{"formula": "glassy Sb50Ga12Te38", "xc": "r2SCAN+rVV10", "remark": "a learned potential made the glass", "harmonic cV at 500 K [J/(g K)]": 0.210, "harmonic cV at 600 K [J/(g K)]": 0.210}
{"formula": "glassy 55Al2O3–29La2O3–16Nb2O5 (mol%)", "xc": "r2SCAN+rVV10", "remark": "a learned potential made the glass", "harmonic cV at 100 K [J/(g K)]": 0.194, "harmonic cV at 150 K [J/(g K)]": 0.296, "harmonic cV at 200 K [J/(g K)]": 0.378, "harmonic cV at 250 K [J/(g K)]": 0.442, "harmonic cV at room temperature [J/(g K)]": 0.492, "harmonic cV at 400 K [J/(g K)]": 0.558}
{"formula": "glassy 66.7SiO2–19B2O3–14.3MgO (mol%)", "xc": "r2SCAN+rVV10", "remark": "a learned potential made the glass", "harmonic cV at 500 K [J/(g K)]": 1.05, "harmonic cV at 600 K [J/(g K)]": 1.12}
{"formula": "glassy Ge18Si12Te70", "xc": "r2SCAN+rVV10", "remark": "a learned potential made the glass", "harmonic cV at 500 K [J/(g K)]": 0.232, "harmonic cV at 600 K [J/(g K)]": 0.233}